DFT results

* Rb₂CdF₄ (space group I4/mmm), biaxial ε∥ = +0.8%, (001) plane: DFT (r2SCAN) out-of-plane strain normal to (001) -0.534 %